First-principles data

[GGA-PBEsol] YAlN2 (P3m1): C13 = 113.8 GPa, C33 = 203.6 GPa, C44 = 35.06 GPa, polycrystalline Poisson's ratio ν (Hill average) = 0.361, polycrystalline P-wave velocity = 6.772 km/s, aggregate shear-wave velocity VS = 3.159 km/s
[GGA-PBEsol] BeZnS2 (P3m1), uniaxial strain ∥ [0001]: -2%: C13 = 52.50 GPa, C33 = 199.5 GPa, C44 = 37.93 GPa, strain-induced change in total energy = 3.797 meV/atom, σ (uniaxial, tension positive) = -3.463 GPa, polycrystalline Poisson's ratio ν (Hill average) = 0.291
[r²SCAN] TaVC (P3m1): C13 = 129.7 GPa, C33 = 481.0 GPa, C44 = 96.27 GPa, ħω_p (directional average) = 2.966 eV, in-plane Drude plasma frequency = 2.866 eV, intraband plasma frequency ωp (E ∥ c) = 3.155 eV
[r²SCAN] AuCuSn2 (P-3m1): C13 = 59.81 GPa, C33 = 168.4 GPa, C44 = 41.94 GPa, ħω_p (directional average) = 7.896 eV, in-plane Drude plasma frequency = 8.285 eV, intraband plasma frequency ωp (E ∥ c) = 7.054 eV
[r²SCAN] VB2 (P6/mmm), at the lattice parameters of TaB2: C13 = 33.44 GPa, C33 = 230.8 GPa, C44 = 108.7 GPa, ħω_p (directional average) = 5.278 eV, in-plane Drude plasma frequency = 4.915 eV, intraband plasma frequency ωp (E ∥ c) = 5.938 eV
[GGA-PBEsol] Ga2AlN3 (I-4m2): C13 = 151.0 GPa, C33 = 271.9 GPa, C44 = 158.3 GPa, polycrystalline Poisson's ratio ν (Hill average) = 0.261, empirical Vickers hardness estimate = 16.51 GPa, polycrystalline P-wave velocity = 8.060 km/s
[DFT-LDA] TiAlN2 (P4/mmm): C13 = 163.0 GPa, C33 = 493.3 GPa, C44 = 202.4 GPa, polycrystalline Poisson's ratio ν (Hill average) = 0.215, polycrystalline P-wave velocity = 10.73 km/s, aggregate shear-wave velocity VS = 6.470 km/s
[GGA-PBEsol] Cu2MoRu (P4/mmm): C13 = 186.8 GPa, C33 = 280.3 GPa, C44 = 136.0 GPa, ħω_p (directional average) = 5.980 eV, in-plane Drude plasma frequency = 7.094 eV, intraband plasma frequency ωp (E ∥ c) = 2.572 eV
[GGA-PBEsol] TiW2 (P-3m1): C13 = 184.8 GPa, C33 = 356.4 GPa, C44 = 94.72 GPa, ħω_p (directional average) = 6.081 eV, in-plane Drude plasma frequency = 6.186 eV, intraband plasma frequency ωp (E ∥ c) = 5.866 eV